DFT (PBE) run on Ni3Ga2Sn2 (space group Cm) finished: volume of the unit cell = 230.7 Å³, number of formula units Z = 2